compound	symmetry	method	remark	result
SrRuRhB$_2$ (strontium ruthenium rhodium boride)	I$\bar{4}$m2	r2SCAN meta-GGA	-	unit cell volume (Z = 2) 165.2 Å³
ordered Cd$_{0.8}$Zn$_{0.2}$Te	Imm2	DFT (PBE)	-	volume of the conventional unit cell 689.2 Å³; number of atoms in the cell 20; volume per atom 34.46 Å³
Li2TaNbO6	R-3	PW91	-	volume of the conventional unit cell (hexagonal axes, 30 atoms) 327.5 Å³
GdCo$_9$As$_2$ (gadolinium cobalt arsenide)	I4$_1$/amd	PBE+U	-	volume of the conventional unit cell 610.6 Å³; number of atoms in the cell 48
orthorhombic Bi$_2$SiO$_5$	Cmc2$_1$	DFT (PBE)	-	unit cell volume (Z = 4) 465.5 Å³
Na2 Si1 Te4 Zn1	I$\bar{4}$	DFT (PBEsol)	doubtful: it relaxed to a cell whose proportions differ from the given one's by over 8%	volume of the conventional unit cell (16 atoms) 507.6 Å³
BaYCuSe$_3$ (barium yttrium copper selenide)	Cmcm	HSE06 hybrid DFT	-	unit cell volume 623.4 Å³; number of atoms in the cell 24
In1 Rb1 S1 Se1	P2/m	DFT (PBEsol)	-	volume of the conventional unit cell (8 atoms) 212.7 Å³
half-Heusler TiPtGe	-	mBEEF	-	cell volume 206.7 Å³; number of formula units Z 4; volume per atom 17.23 Å³
Al1 As1 Se1 Si1	P3m1	SCAN+rVV10	-	volume of the unit cell (4 atoms) 96.17 Å³
PtAu$_2$O$_5$ (platinum gold oxide)	P2$_1$/m	r2SCAN+rVV10	-	volume of the unit cell 239.0 Å³; number of formula units Z 2
C4 Nb1 Si4 Sn1	Imm2	MACE-MPA-0 (machine-learned potential)	-	unit-cell volume 272.3 Å³; number of formula units Z 2
Kr	R$\bar{3}$m	HSE06+D3	-	volume of the conventional unit cell (hexagonal axes, 9 atoms) 501.6 Å³
scheelite-type BaWO$_4$	-	HSE06 hybrid DFT	-	cell volume V 407.3 Å³; number of formula units Z 4
Cs$_2$Sn$_2$O$_3$ (cesium tin oxide)	R$\bar{3}$m	r2SCAN+rVV10	-	cell volume (hexagonal axes, Z = 3) 532.1 Å³
Th-Ir-In compound Th$_2$Ir$_2$In	P4/mbm	r2SCAN meta-GGA	-	unit cell volume 231.2 Å³; number of formula units Z 2